compound, symmetry, method, result
Ba2O6Xe, #225, r2SCAN, unit cell volume 576.0 Å³; number of atoms in the cell 36
Cu2Ti3W, #123, BLYP, unit cell volume (Z = 1) 94.14 Å³
Cu6InSn, #123, PW91, unit-cell volume (8 atoms) 116.4 Å³
AlInN2, #123, PBE, volume of the conventional unit cell 44.15 Å³; number of formula units Z 1; volume per atom 11.04 Å³
Al2MgP2, #194, r2SCAN, unit cell volume (10 atoms) 194.1 Å³
cubic F2Hg, -, r2SCAN+D4, unit cell volume 169.6 Å³; number of atoms in the cell 12; volume per atom 14.13 Å³
Ca16O48Sn15W, #146, B3LYP, "cell volume (hexagonal axes, 240 atoms) 3283 Å³"
AgF4Y, #166, PBEsol, "volume of the unit cell (hexagonal axes, 18 atoms) 258.4 Å³"